KLi2NpI6 (R3, No. 146) by r2SCAN+rVV10 -> cohesive energy 3.19 eV/atom, density 4.64 g/cm³, formation energy with spin-orbit coupling -1.376 eV/atom
CaHOF (Pmn2_1, No. 31) by AFQMC -> cohesive energy 4.788 eV/atom
Tl2HgNpBr8 (P2/m, No. 10) by r2SCAN+rVV10 -> cohesive energy 2.95 eV/atom, density 5.62 g/cm³, formation energy with spin-orbit coupling -1.077 eV/atom
Rb3Sc3NpS8 (R-3m) by r2SCAN+rVV10 -> cohesive energy 4.96 eV/atom, density 3.77 g/cm³, formation energy with spin-orbit coupling -1.996 eV/atom